Computed values

r2SCAN run on Sr2ZnAl3 in Cm, (20-1) surface, ending in Sr over Al and Al and, on the other side, ending in Sr over Al and Zn finished: surface energy averaged over both terminations = 0.61 J m-2, directionally averaged mean tensile surface stress f = 0.7 N/m
r2SCAN with HSE06 band edges run on strontium gallate in No. 14, substitutional Mg on the Ga site (Mg_Ga), on the 4e position, fractional coordinates 0.4, 0.63, 0.59 finished: no. of unpaired electrons for defect charge +1 = 0.00, no. of unpaired electrons for defect charge 0 = 1, no. of unpaired electrons for defect charge -1 = 0.00
r2SCAN run on TlPaGeO5 in No. 15 finished: Pa 5f orbital occupancy per atom = 1.5, occupied Pa 5f band center relative to the valence band maximum = -2.40 eV, Ge 4s orbital occupancy per atom = 0.6, occupied Ge 4s band center relative to the valence band maximum = -7.43 eV, Ge 4p orbital occupancy per atom = 0.9, occupied Ge 4p band center relative to the valence band maximum = -4.24 eV
GAM run on HgVF6 in No. 148 finished: net magnetization = 0.12 μB/atom